{"compound": "CaK2O4Pb", "space_group": "#10", "method": "r2SCAN", "cell volume V [Å³]": 125.8, "number of atoms in the cell": 8}
{"compound": "GeO8SiSn2", "space_group": "#12", "method": "SevenNet-l3i5 (machine-learned potential)", "cell volume V (24 atoms) [Å³]": 255.4, "volume per atom [Å³]": 10.64}
{"compound": "AlO4V", "space_group": "#63", "method": "r2SCAN+rVV10", "cell volume V [Å³]": 255.1, "number of atoms in the cell": 24}
{"compound": "AuHfMnTi", "space_group": "#99", "method": "HSE03", "cell volume V [Å³]": 65.11, "number of formula units Z": 1, "volume per atom [Å³]": 16.28}
{"compound": "Ag7Bi8Br48Cs16In", "space_group": "#225", "method": "HSEsol", "cell volume V (320 atoms) [Å³]": 11430, "volume per atom [Å³]": 35.72}
{"compound": "C2Hf2Ta", "space_group": "#166", "method": "optB88-vdW", "cell volume V (hexagonal axes) [Å³]": 211.9, "number of atoms in the cell": 15}
{"compound": "Ba2O6SnZr", "space_group": "#225", "method": "HSE06", "cell volume V [Å³]": 573.4, "number of atoms in the cell": 40, "volume per atom [Å³]": 14.34}
{"compound": "LaPrBr5", "space_group": "P21/m", "method": "r2SCAN+rVV10", "cell volume V [Å³]": 440.9, "number of formula units Z": 2}